Calculated properties

MnAuSb2 (space group Pm, monoclinic) by r²SCAN => B_0 72 GPa
K2Ca(CO3)2 (space group R-3m, rhombohedral) by AM05 => C33 43.0 GPa, C44 12.9 GPa, C66 38.3 GPa